We ran HSE06, on the structure from r2SCAN, of the electrons alone, at long wavelengths on BeB2C2 (Cc) and found that its n (HSE06) is 2.628 and its birefringence at the HSE06 level is 0.384.
When rhombohedral KNbO₃ (R3m) is calculated with HSE06, on the structure from r2SCAN, of the electrons alone, at long wavelengths, the n (HSE06) is 2.127 and the birefringence at the HSE06 level is 0.093. Measurements on KNbO3 (Amm2) find a refractive index of 2.23. Measurements on KNbO3 (orthorhombic, Amm2) find a size of the birefringence of 0.1789 (single crystal, at 532 nm).
When BNaO₂ (R3̄c) is calculated with HSE06, on the structure from r2SCAN, of the electrons alone, at long wavelengths, the n (HSE06) is 1.526 and the birefringence at the HSE06 level is 0.110. In the lab, BNaO2 (R-3c) shows a refractive index of 1.461 (at 589 nm, least principal value).
We ran HSE06, on the structure from r2SCAN, of the electrons alone, at long wavelengths on PtS₂Zn (P4₂/mmc) and found that its n (HSE06) is 2.684 and its birefringence at the HSE06 level is 0.050.
When Ca3B2N4 (R-3m) is calculated with HSE06, on the structure from r2SCAN, of the electrons alone, at long wavelengths, the n (HSE06) is 1.944 and the birefringence at the HSE06 level is 0.051.
When C₂Na₂Pt (P3̄m1) is calculated with HSE06, on the structure from r2SCAN+rVV10, of the electrons alone, at long wavelengths, the n (HSE06) is 2.688 and the birefringence at the HSE06 level is 1.641.